Computed values

Al2VO5 in Cmcm by HSE06 => formation energy from the elements -2.9 eV/atom
NaCl-type CaSe by r2SCAN+rVV10 => bulk modulus 54 GPa [lab value: bulk modulus 49 GPa (NaCl type, mean cation polyhedral modulus, equals crystal's by symmetry)]
Mg$_3$AuAg$_2$ in P4/mmm, tetragonal, (101) slab, 9.3 Å film by optB86b-vdW (remark: doubtful: it includes the strain energy of another functional's geometry) => surface energy 1.2 J m⁻²
Mg6HfO8 in Fm-3m by PBEsol => Poisson's ratio ν$_H$ in the Hill approximation 0.211, isotropic aggregate V$_P$ 7.320 km s⁻¹, v$_t$ (polycrystal) 4.428 km s⁻¹, θ$_D$ from elastic constants 665.6 K
CoAlSi in P2$_1$/m, monoclinic by r2SCAN => formation energy from the elements -0.4 eV/atom
Sc$_2$ZnAl in Fm$\bar{3}$m, cubic by r2SCAN => Sc 3d projected DOS at the Fermi level (states/eV per Sc atom) 0.99, Zn 3d projected DOS at the Fermi level (states/eV per Zn atom) 0.017, Al 3p projected DOS at the Fermi level (states/eV per Al atom) 0.080
Y$_3$Mg$_3$PdCu$_2$ in P$\bar{6}$2m, hexagonal by r2SCAN => density of states at the Fermi level 0.97 per eV per atom
Sr2LaTaO6 in R-3 by r2SCAN => wavenumber of the lowest-lying optical phonon at the Brillouin zone centre (negative if imaginary) 73.08 cm-1
TaNiRhZn in F$\bar{4}$3m, cubic by r2SCAN => abs. cross section per particle volume (small sphere in water, 400–700 nm) 9.6 μm²/μm³, abs. cross section per particle volume (small sphere in water, 700–1350 nm) 5.6 μm²/μm³
Li$_5$TcN$_4$ in Pmmn, orthorhombic by HSE06 => calculated minimum direct band gap 3.34 eV, calculated energy gap including spin-orbit interaction 3.34 eV
GdSc$_3$(BO$_3$)$_4$ in R32, rhombohedral by r2SCAN shifted to the HSE06 gap => absorption threshold for vertical transitions at α = 1 μm⁻¹ 7.00 eV, calculated excess of the optical onset over the energy gap 0.52 eV, absorption threshold for vertical transitions at α = 10 μm⁻¹ 8.24 eV, α at 589 nm (direct transitions only) 0.00 per μm, maximum theoretical PV efficiency for a 0.5-micrometer-thick absorber (direct absorption only) 0.0 %
Pr3WO6Cl3 in P63/m by r2SCAN => root mean square atomic displacement (Pr, ∥ c, 298 K) 0.071 angstrom, rms thermal displacement of Pr atoms normal to the c axis at 298 K 0.072 angstrom, root mean square atomic displacement (W, ∥ c, 298 K) 0.057 angstrom, rms thermal displacement of W atoms normal to the c axis at 298 K 0.057 angstrom, root mean square atomic displacement (O, ∥ c, 298 K) 0.076 angstrom, rms thermal displacement of O atoms normal to the c axis at 298 K 0.079 angstrom
RbAgNpSe$_3$ in Cmcm, orthorhombic by r2SCAN+rVV10 => conduction-band density-of-states effective mass 8.4 mₑ, effective density of states at the conduction band edge at 300 K 6.1e+20 cm⁻³, spacing of the two lowest conduction bands in the spin channel of the CBM 0.00 eV, effective mass of holes 1.6 mₑ, hole DOS effective mass 2.6 mₑ, effective valence band density of states (300 K) 1.1e+20 cm⁻³
cubic BaCl$_2$ in Fm$\bar{3}$m, cubic by r2SCAN+rVV10 => 5p-projected electron count per Ba site in the occupied bands 6.0, occupied Ba 5p band centre relative to the VBM -10.21 eV, 3p-projected electron count per Cl site in the occupied bands 5.8, occupied Cl 3p band centre relative to the VBM -0.90 eV
CoB(210)/c-BN(100) contact by r2SCAN+rVV10 with HSE06 band edges (remark: this method failed a lab check: a barrier's change between two metals on one substrate) => n-type Schottky barrier 3.88 eV, p-type Schottky barrier 1.92 eV
GdWO4Cl in C2/m by r2SCAN => first moment of the normalized gadolinium partial phonon density of states 127 cm-1, first moment of the normalized tungsten partial phonon density of states 205 cm-1, first moment of the normalized oxygen partial phonon density of states 446 cm-1, first moment of the normalized chlorine partial phonon density of states 159 cm-1
SiP$_2$O$_7$ in P$\bar{1}$, triclinic by r2SCAN => energy above the convex hull 0.0 meV per atom, atomization energy per atom 5.64 eV/atom, density 3.05 g/cm^3 [lab value: SiP2O7 (AIII, monoclinic, P21/c): density 3.046 g/cm³ (single crystal, X-ray density, X-ray diffraction)]
Sc$_3$As in Pnma, orthorhombic by r2SCAN => ε′(633 nm) -0.01, imaginary dielectric function ε$_2$(633 nm) 15
RhPdPt in P3m1, trigonal by r2SCAN => ħω_p (intraband, unscreened) 7.27 eV, lowest unscreened intraband plasma energy over electric-field directions 6.75 eV, localised surface plasmon Q factor (−ε$_1$/ε$_2$) for 633 nm light 1.0, opaque-surface solar absorptance α$_{sol}$ 20 %, visible transmittance T$_{vis}$ at a film thickness of 10 nm 16 %, spectral width of the hyperbolic regime 0.00 eV
CrPd2Au6 in C2/m, (010) surface, 7.9 Å film by r2SCAN (remark: not the ground state) => avg. NN distance r$_{NN}$ 2.784 angstrom, height difference between the highest and lowest nuclei in the film 6.071 angstrom, smallest interatomic separation 2.719 angstrom
Sc$_2$Ni$_2$Al in C2/c, monoclinic by r2SCAN => C11 188 GPa, C12 90.7 GPa, C13 82.4 GPa, C22 154 GPa, C23 85.9 GPa, C33 170 GPa
HgGa$_4$P$_4$Te in R3m, rhombohedral, -3.6% biaxial strain in the (0001) plane by PET-OMat-S (machine-learned potential) (remark: without LO-TO splitting) => ω$_{max}$(Γ) 372 cm-1
ZnInAsTe in R3m by WC => calculated smallest valence-to-conduction band gap at the same k-point 0.216 eV
CsRh(SeO$_4$)$_2$ in P$\bar{3}$, trigonal by r2SCAN => E$_g$ (r2SCAN, no SOC) 2.21 eV